Mn2Rh4Se3S5 in Pm / DFT (r2SCAN) / cell volume per atom: 18 Å^3/atom